compound; symmetry; functional; remark; result; experimental value
Pd2Au; I4/mmm; PBEsol+DMFT; -; coefficient of the T-linear term in the electronic heat capacity 9.423 mJ/(mol K²); -
BaCuAuP; P4/nmm; r²SCAN; -; "E above hull 96 meV per atom; crystal binding energy relative to isolated atoms 3.87 eV/atom; total DOS at the Fermi energy 0.44 per eV per atom; unrenormalized Sommerfeld coefficient γ_0 4.12 mJ/(mol K²); calculated density 7.96 g/cm3; formation enthalpy with spin-orbit coupling -0.681 eV/atom"; -
SrRh₂Ge; Cmcm; r²SCAN; -; "E above hull 0.0 meV per atom; crystal binding energy relative to isolated atoms 4.80 eV/atom; total DOS at the Fermi energy 0.22 per eV per atom; unrenormalized Sommerfeld coefficient γ_0 2.08 mJ/(mol K²); calculated density 7.67 g/cm3"; -
CaI₂; P-3m1; r2SCAN+rVV10; -; "constant-volume heat capacity at 50 K 41.4 J/(mol K); constant-volume heat capacity at 100 K 60.9 J/(mol K); constant-volume heat capacity at 200 K 70.5 J/(mol K); constant-volume heat capacity at 298 K 72.9 J/(mol K); constant-volume heat capacity at 600 K 74.4 J/(mol K); constant-volume heat capacity at 1000 K 74.7 J/(mol K)"; heat capacity 77.16 J/(mol K) (single crystal, 298 K)
α-MnS; Fm-3m; r2SCAN, quasi-harmonic to first order, at constant pressure, with the electrons' part, if any; -; r2SCAN-calculated heat capacity Cp at 300 K 47.8 J/(mol K); heat capacity 11.94 cal/(mol K) (293 K)
ZrPd3Zn2; P-3m1; r²SCAN; -; "E above hull 43 meV per atom; crystal binding energy relative to isolated atoms 4.11 eV/atom; total DOS at the Fermi energy 0.50 per eV per atom; unrenormalized Sommerfeld coefficient γ_0 7.02 mJ/(mol K²); calculated density 9.64 g/cm3"; -
BaGeSi; P-6m2; r²SCAN; -; "E above hull 103 meV per atom; crystal binding energy relative to isolated atoms 3.97 eV/atom; total DOS at the Fermi energy 0.54 per eV per atom; unrenormalized Sommerfeld coefficient γ_0 3.81 mJ/(mol K²); calculated density 4.89 g/cm3"; -
a-Zn₀.₆₅Zr₀.₂₈Ga₀.₀₇O₁.₃₂; -; r2SCAN+rVV10; a learned potential made the glass; "vibrational entropy at 300 K 2.65 k_B per atom; E_ZPE 61.3 meV per atom"; -
BaCaZn10; Pmmm; r²SCAN; -; "E above hull 47 meV per atom; crystal binding energy relative to isolated atoms 1.78 eV/atom; total DOS at the Fermi energy 0.34 per eV per atom; unrenormalized Sommerfeld coefficient γ_0 9.6 mJ/(mol K²); calculated density 6.26 g/cm3"; -
CrSnAsO₆; P4₂nm; r2SCAN+U; -; "constant-volume heat capacity at 50 K 11.7 J/(mol K); constant-volume heat capacity at 100 K 47.7 J/(mol K); constant-volume heat capacity at 200 K 115.2 J/(mol K); constant-volume heat capacity at 298 K 156.6 J/(mol K); constant-volume heat capacity at 600 K 202.5 J/(mol K); constant-volume heat capacity at 1000 K 216.0 J/(mol K)"; -
CaPt₃As; P4/nmm; r²SCAN; -; "E above hull 18 meV per atom; crystal binding energy relative to isolated atoms 5.20 eV/atom; total DOS at the Fermi energy 0.56 per eV per atom; unrenormalized Sommerfeld coefficient γ_0 6.55 mJ/(mol K²); calculated density 12.57 g/cm3; formation enthalpy with spin-orbit coupling -0.759 eV/atom"; -
double perovskite Ca₂ScTaO₆; -; r²SCAN; -; "lattice vibrational entropy at 50 K 9 J/(mol K); lattice vibrational entropy at 100 K 43 J/(mol K); lattice vibrational entropy at 200 K 125 J/(mol K); lattice vibrational entropy at 298 K 196 J/(mol K); lattice vibrational entropy at 600 K 348 J/(mol K); lattice vibrational entropy at 1000 K 470 J/(mol K)"; -